Calculated properties

YAg4Si2 in #65
functional: r2SCAN
unscreened plasma energy of free electrons: 5.08 eV
least unscreened plasma energy over polarisations: 4.55 eV
lowest plasmon: 12.17 eV
plasmonic quality −ε1/ε2 at 633 nm: 0.43
sunlight absorbed by an opaque piece: 38 %
daylight through a 10 nm film: 39 %